Calculated properties

DFT (r2SCAN) predicts that the Sc-Ni-Zn compound ScNiZn2 (Cmcm) has a B_0 of 109 GPa.